{"formula": "GeS2", "sg": "No. 122", "xc": "r2SCAN meta-GGA", "ΔE(VB1–VB2) [eV]": 0.26}
{"formula": "barium yttrium indium sulfide (Ba3YInS6)", "sg": "No. 167", "xc": "r²SCAN+rVV10", "ΔE(VB1–VB2) [eV]": 0.00}
{"formula": "RbTl(SeO4)2", "sg": "No. 148", "xc": "r2SCAN meta-GGA", "ΔE(VB1–VB2) [eV]": 0.00}
{"formula": "Na3Ag3W2O6F6", "sg": "No. 148", "xc": "r2SCAN meta-GGA", "ΔE(VB1–VB2) [eV]": 0.04}
{"formula": "holmium copper sulfide (HoCuS2)", "sg": "No. 62", "xc": "r2SCAN meta-GGA", "ΔE(VB1–VB2) [eV]": 0.01}
{"formula": "Ba3Sb2O6", "sg": "No. 12", "xc": "r2SCAN meta-GGA", "ΔE(VB1–VB2) [eV]": 1.34}
{"formula": "strontium indium nitride (Sr3InN3)", "sg": "No. 176", "xc": "r2SCAN meta-GGA", "ΔE(VB1–VB2) [eV]": 0.01}
{"formula": "C16H22O14P4Pr2", "sg": "No. 2", "xc": "r²SCAN+rVV10", "ΔE(VB1–VB2) [eV]": 0.31}